crystal & space group & functional & binding energy E$_{bind}$ of the lowest momentum-direct exciton [eV] & photon energy of the first optically allowed exciton resonance [eV] & 589 nm refractive index with excitonic contributions included \\
\hline
TiGe2O6 & P-31m & HSE06+BSE & 0.727 & 3.507 & 2.347 \\